Computed values

ordered Mg0.5Zn0.5Se (No. 31), aluminum atom occupying a magnesium lattice site (Al_Mg), growth conditions giving the lowest defect formation energy by r²SCAN+rVV10 with HSE06 band edges → formation energy with the Fermi level at midgap -0.35 eV
MgBeSn2As4 (No. 82), vacancy on the arsenic sublattice (V_As), growth conditions giving the lowest defect formation energy by r²SCAN+rVV10 with HSE06 band edges → formation energy with the Fermi level at midgap 1.47 eV
CuInSeS (Cc), substitutional Tb on the In site, at the defect's most favorable μ limit by r²SCAN with HSE06 band edges → formation energy with the Fermi level at midgap 1.17 eV
boron subarsenide (No. 166), carbon atom occupying an arsenic lattice site (C_As), growth conditions giving the lowest defect formation energy by r²SCAN with HSE06 band edges → formation energy with the Fermi level at midgap 1.05 eV
Sm2CoScO6 (P2_1/c), substitutional Mg on the Sm site, at the defect's most favorable μ limit by r²SCAN with HSE06 band edges (remark: further charges may be stable) → formation energy with the Fermi level at midgap 1.11 eV
Ga2SbAs (I-42d), C on Sb's site, in the growth that favours it most by r²SCAN+rVV10 with HSE06 band edges → formation energy with the Fermi level at midgap 1.89 eV
BaCu2GeS4 (No. 152), germanium on the copper site (Ge_Cu), growth conditions giving the lowest defect formation energy by r²SCAN with HSE06 band edges → formation energy with the Fermi level at midgap 1.59 eV
ZnSiAsP (No. 9), vacancy on the arsenic sublattice (V_As), growth conditions giving the lowest defect formation energy by r²SCAN with HSE06 band edges → formation energy with the Fermi level at midgap 2.59 eV
BaHf(PO4)2 (C2/m), K on Ba's site, in the growth that favours it most by r²SCAN with HSE06 band edges (remark: further charges may be stable) → formation energy with the Fermi level at midgap -0.21 eV
CuMg2InS4 (No. 121), tin atom occupying an indium lattice site (Sn_In), growth conditions giving the lowest defect formation energy by r²SCAN with HSE06 band edges → formation energy with the Fermi level at midgap 0.44 eV
orthorhombic calcium metagermanate perovskite, lithium atom occupying a calcium lattice site (Li_Ca), growth conditions giving the lowest defect formation energy by r²SCAN with HSE06 band edges → formation energy with the Fermi level at midgap 1.17 eV
ZnGa2S4 (P-42m), Mg on Ga's site, in the growth that favours it most by r²SCAN with HSE06 band edges (remark: further charges may be stable) → formation energy with the Fermi level at midgap 0.53 eV
Cu3PSe3S (No. 8), arsenic atom occupying a selenium lattice site (As_Se), lattice site 2a (0.16 0 0.76), growth environment most favourable for its incorporation by r²SCAN with HSE06 band edges → formation energy with the Fermi level at midgap 0.84 eV
defect chalcopyrite zinc selenogallate, gallium on the zinc site (Ga_Zn), growth conditions giving the lowest defect formation energy by r²SCAN with HSE06 band edges → formation energy with the Fermi level at midgap -0.08 eV
Ca3B2N4 (No. 58), interstitial hydrogen atom (H_i), growth conditions giving the lowest defect formation energy by r²SCAN with HSE06 band edges → formation energy with the Fermi level at midgap 0.81 eV
Bi3(TeO6)(BO3) (No. 173), fluorine atom occupying an oxygen lattice site (F_O), Wyckoff position 6c at (0.21, 0.75, 0.34), growth conditions giving the defect its lowest formation energy by r²SCAN with HSE06 band edges → formation energy with the Fermi level at midgap 0.55 eV